Calculated properties

Li2Pb2CuB4O10 (C2/c) was studied in r²SCAN, where its cell volume equals 917.3 Å³ and its number of formula units Z equals 4.
cubic CdSe (F-43m) was studied in bond-order (force field), where its cell volume equals 220.8 Å³, its number of formula units Z equals 4 and its volume per atom equals 27.60 Å³.
Within r²SCAN, BaYCuMnO5 (P4/nmm) is found to have a cell volume (18 atoms) of 224.8 Å³.
Within PET-OMAD-S (machine-learned potential), PdF2 (Pa-3) is found to have a cell volume of 146.0 Å³ and a number of formula units Z of 4.
Within PET-OMAD-S (machine-learned potential), TiSi (Cmmm) is found to have a cell volume of 56.36 Å³ and a number of atoms in the cell of 4.
Within r2SCAN+U, PrVO3 (P2_1/c) is found to have a cell volume of 240.8 Å³ and a number of formula units Z of 4.
Ni5Co2Pt4 (Cm) was studied in EAM (force field), where its cell volume (Z = 2) equals 265.6 Å³ and its volume per atom equals 12.07 Å³.
ZrS2O6 (Pa-3) was studied in MACE-MPA-0 (machine-learned potential), where its cell volume (Z = 4) equals 622.9 Å³.
Fe3Pt (P6_3/mmc) was studied in PET-OMat-S (machine-learned potential), where its cell volume (Z = 4) equals 208.2 Å³.
C15 TaV2 (Fd-3m) was studied in PET-OMAD-S (machine-learned potential), where its cell volume equals 350.1 Å³ and its number of atoms in the cell equals 24.
Within AM05, NiCoSe2 (R-3m) is found to have a cell volume (hexagonal axes, Z = 3) of 204.4 Å³.
Within r2SCAN+rVV10, (N2H5)(BF4) (C2/c) is found to have a cell volume of 769.9 Å³, a number of atoms in the cell of 96 and a volume per atom of 8.020 Å³.
Ag2In (R3m) was studied in BEEF-vdW, where its cell volume (hexagonal axes, 9 atoms) equals 188.5 Å³.
KSrCaBiO5 (Imm2) was studied in r²SCAN, where its cell volume (18 atoms) equals 292.2 Å³ and its volume per atom equals 16.23 Å³.
Within rev-vdW-DF2, NbTaC2 (R-3m) is found to have a cell volume (hexagonal axes) of 134.2 Å³ and a number of formula units Z of 3.
Within SevenNet-0 (machine-learned potential), CoNi2Al6 (P-3m1) is found to have a cell volume (Z = 1) of 134.2 Å³.
Within r²SCAN, ZnInAl4As5Te (Pmc21) is found to have a cell volume (Z = 2) of 590.9 Å³ and a volume per atom of 24.62 Å³.
TaCoAl2 (Fmmm) was studied in GGA-PBEsol, where its cell volume equals 229.6 Å³ and its number of formula units Z equals 4.
YScAs2 (R-3m) was studied in r²SCAN, where its cell volume (hexagonal axes) equals 271.4 Å³ and its number of atoms in the cell equals 12.
Cd3AsI3 (Pnma) was studied in r2SCAN+rVV10, where its cell volume equals 941.9 Å³ and its number of formula units Z equals 4.
K8Sr8BiV7O32 (P1) was studied in r²SCAN, where its cell volume (56 atoms) equals 885.9 Å³.
Within r²SCAN, CaLa2PtO6 (P2_1/c) is found to have a cell volume (Z = 2) of 275.8 Å³.
Ba15CaO4F24 (Cm) was studied in r²SCAN, where its cell volume equals 1850 Å³ and its number of formula units Z equals 2.
PtAu2AgIn2 (R3m) was studied in GGA-PBEsol, where its cell volume (hexagonal axes, Z = 3) equals 373.5 Å³.
Rb2Li2HfSe4 (P4_2/mcm) was studied in r²SCAN, where its cell volume (18 atoms) equals 539.3 Å³ and its volume per atom equals 29.96 Å³.
Hf2Sn3S2Se8 (P3m1) was studied in HSE06+D3, where its cell volume equals 384.3 Å³ and its number of formula units Z equals 1.
osbornite (TiN) was studied in r²SCAN, where its cell volume (8 atoms) equals 75.81 Å³.
Within PET-OMat-S (machine-learned potential), TiTaSiGe (Pmn2_1) is found to have a cell volume of 130.0 Å³ and a number of atoms in the cell of 8.
Pd9InSb2 (P-3m1) was studied in SevenNet-0 (machine-learned potential), where its cell volume equals 199.6 Å³, its number of formula units Z equals 1 and its volume per atom equals 16.63 Å³.
Within r²SCAN, MgNi2Ge (Fm-3m) is found to have a cell volume (Z = 4) of 199.0 Å³.
Ru2Rh2Co5 (Imm2) was studied in r²SCAN, where its cell volume equals 224.0 Å³ and its number of atoms in the cell equals 18.
NbMn2Al (Fm-3m) was studied in PET-OMat-S (machine-learned potential), where its cell volume equals 217.1 Å³ and its number of formula units Z equals 4.